Simulation summary

| formula | space group | system | theory | calculated bandgap [eV] |
|---|---|---|---|---|
| Sr2PdAl3 | P63/mmc | - | r²SCAN | 0.00 |
| Tl2PbHgBr6 | R3 | - | r²SCAN+rVV10 | 1.64 |
| PbMg38O39 | I4/m | - | HSE06 | 4.16 |
| W3S2Se2Te2 | P3m1 | P3m1 order with 4% unlike pairs | HSE06+D3(BJ) | 0.51 |
| MnSi3P5 | P1 | - | HSE06 | 1.65 |
| MgHf3Mo | P213 | - | r²SCAN | 0.00 |
| Rb2GeO3 | P21/c | - | HSE06 | 4.80 |
| stannite Cu2CdSiTe4 | - | - | HSE06+D3 | 1.42 |
| Pt2Sn | I4/mmm | - | HSE06 | 0.00 |
| RbCaRhCl6 | P312 | - | HSE06 | 3.67 |
| Cs2SrGeO4 | I-4 | - | DD-r²SCANH with spin-orbit coupling | 6.57 |
| KTlCdCl6 | P312 | - | HSE06 | 3.63 |